Simulation summary

formula & space group & functional & remark & formation energy referenced to the Pmmn phases of V$_2$Se$_5$ and Ta$_2$Se$_5$ [meV atom⁻¹] \\
\hline
Ta3VSe10 & Pm & r2SCAN+rVV10 & doubtful: it includes the strain energy of another functional's geometry & 3.860 \\